Calculated properties

[r2SCAN+U] Fe₂Sr₃TeO₉ [P3̄m1, no. 164]: electron density-of-states effective mass = 3.1 mₑ, 300 K effective density of conduction-band states NC = 1.4e+20 cm^-3, gap to the next-higher conduction band in the same spin channel = 0.12 eV, effective mass of holes = 2.6 mₑ, hole DOS effective mass = 7.0 mₑ, valence band effective density of states Nv at 300 K = 4.7e+20 cm^-3
[r²SCAN] Tl3Sc2SbS6 [C2/m]: electron density-of-states effective mass = 0.63 mₑ, 300 K effective density of conduction-band states NC = 1.3e+19 cm^-3, energy separation to the next conduction band = 1.00 eV, effective mass of holes = 0.46 mₑ, hole DOS effective mass = 0.50 mₑ, valence band effective density of states Nv at 300 K = 8.9e+18 cm^-3